First-principles data

When Ti₂CaSrO₆ (space group Fm3̄m, no. 225) is calculated with PBE, the cell volume is 480.4 Å³ and the number of formula units Z is 4. We ran r2SCAN on TiHfScC₂ (space group P3̄m1, no. 164) and found that its unit cell volume (40 atoms) is 574.0 Å³ and its volume per atom is 14.35 Å³. When zircon VLuO₄ is calculated with r2SCAN, the cell volume is 308.2 Å³ and the number of formula units Z is 4. When SnCa₃Te₄ (space group R3̄m, no. 166) is calculated with HSE06, the volume of the conventional unit cell (hexagonal axes, 24 atoms) is 783.1 Å³ and the volume per atom is 32.63 Å³. We ran revTPSS on Nb₂Hf₄KN₉ (space group C2/m, no. 12) and found that its cell volume is 501.8 Å³ and its number of atoms in the cell is 32. We ran rev-vdW-DF2 on TaSi₃C₄ (space group P3m1, no. 156) and found that its conventional cell volume is 91.05 Å³ and its number of atoms in the cell is 8. We ran r2SCAN+D3(BJ)-ATM on 1T-HfS2 (space group P-3m1) and found that its unit cell volume (Z = 1) is 67.66 Å³. When Pd₂CoFe (space group F4̄3m, no. 216) is calculated with PET-OMat-S (machine-learned potential), the cell volume (Z = 4) is 221.3 Å³ and the volume per atom is 13.83 Å³.